DFT results

r2SCAN+rVV10 gives potassium sodium magnesium chloride (K3Na3MgCl8) (space group R-3m) an energy above hull (E_hull) of 35 meV/atom, a cohesive energy (E_coh) of 3.44 eV atom⁻¹ and a density of 2.07 g/cm3.
r²SCAN gives Bi(BF4)3 (space group P63/m) a bulk/shear modulus ratio of 1.99, a P-wave velocity V_P of 3.41 km/s, a shear wave velocity of 1.87 km/s, an average acoustic velocity of 2.09 km/s, a θ_D of 268 K and a κ_L,min of 0.74 W/(m K).
HSE06+SOC gives free carriers (electrons) in ordered Sr0.5Ca0.5S3 (space group C2) a Seebeck coefficient (1e+18 cm⁻³ doping, 300 K) of -487 μV/K, a Seebeck coefficient (1e+19 cm⁻³ doping, 300 K) of -294 μV/K, a Seebeck coefficient (1e+20 cm⁻³ doping, 300 K) of -139 μV/K and a Seebeck coefficient (1e+21 cm⁻³ doping, 300 K) of -70 μV/K.
r2SCAN with HSE06 band edges predicts that a terbium atom occupying a sodium lattice site (Tb(Na)) in potassium sodium sulfide (KNaS) (space group Pnma) (remark: further charges may be stable) has a non-4f unpaired-electron count for net charge +2 of 0.00 and a non-4f unpaired-electron count for net charge +1 of 1.
PBEsol predicts that magnesium mercury zinc telluride (MgHgZnTe3) (space group P2) has a largest normal-mode wavenumber at the simulation cell's Brillouin-zone center of 265.4 cm-1.
r²SCAN predicts that Th3N4 (space group R-3m) has an energy above hull (E_hull) of 0.0 meV/atom, a cohesive energy (E_coh) of 7.12 eV atom⁻¹, a density of 10.5 g/cm3 and an E_form (SOC) of -1.841 eV atom⁻¹. In experiments on Th3N4 (R-3m), the density is 10.5 g/cm³ (rhombohedral, theoretical density) and the formation enthalpy is -1315 kJ/mol (298 K).
r²SCAN predicts that TmGeO (space group P-3m1) has an E_f of -2.42 eV atom⁻¹.
r2SCAN+rVV10 gives C28H20Cl6N4 (space group P-1) an energy above hull (E_hull) of 323 meV/atom, a cohesive energy (E_coh) of 5.02 eV atom⁻¹ and a density of 1.60 g/cm3.
r2SCAN with HSE06 band edges predicts that hydrogen at an interstitial site (H(i)) in ilmenite SnMgO3 (in the growth that favours it most) (remark: further charges may be stable) has an energy of defect formation with the Fermi level at the gap centre of 0.26 eV.
r²SCAN gives the (1 0 0) surface of barium lanthanum palladium oxide (BaLa2PdO5) (space group P4/mbm) (outermost layer La, subsurface 2 O) a γ_surf of 1.37 J/m2.
r²SCAN gives 6H-SrIrO3 (space group C2/c) (remark: has imaginary modes; without LO-TO splitting) an ω_max(Γ) of 649 cm-1.
PBEsol predicts that In5Sb3S3 (space group Pmm2) (on the lattice of In5As3S3) has a reflectance at 589 nm of 36.23 %, a real part of the complex refractive index at 589 nm of 3.808, an extinction coefficient κ (λ = 589 nm) of 0.876, a real part of the complex refractive index at 193 nm of 1.121 and an extinction coefficient κ (λ = 193 nm) of 2.045.
Boltzmann equation in r2SCAN predicts that AlLaSrSiO6 (space group F-43m) (temperature: 300) has an orientation-averaged phonon thermal conductivity at 300 K from r²SCAN Boltzmann transport calculations of 13.16 W/(m K), a lowest directional κ_L at 300 K (r2SCAN) of 13.2 W/(m K), a max-to-min anisotropy ratio of the phonon thermal conductivity at 300 K from r²SCAN BTE calculations of 1.00, a mean relative phonon linewidth at 300 K (BTE, r2SCAN) of 1.70 % and a fractional contribution of intermode tunnelling to κ_ph at T = 300 K from the phonon Boltzmann equation in r2SCAN of 6.00 %.
r²SCAN gives Ag2AuZn8 intermetallic (space group C2/m) a density of states at the Fermi level with spin-orbit coupling of 0.24 per eV per atom.
r²SCAN predicts that NbRhGa intermetallic (space group P-6m2) has a V_zz at the Ga nucleus of 12.3 ×10²¹ V/m², an EFG asymmetry parameter η at the Ga site of 0.00, a Ga quadrupolar coupling magnitude of 50.8 MHz and a position of the highest-frequency peak in the gallium NQR spectrum of 25.4 MHz.
r²SCAN predicts that sodium silver aluminum silicide (Na4Ag3Al10Si4) (space group P4/nmm) has a volume per atom of 19.1 Å³ per atom.